CoCu6Ni4Ru [Cm] by PET-OMat-S (machine-learned potential) => formation energy from the elements 0.1 eV atom⁻¹
NiP3Si2 [Cm] by AM05 (remark: doubtful: it includes the strain energy of another functional's geometry) => formation energy from the elements -0.2 eV atom⁻¹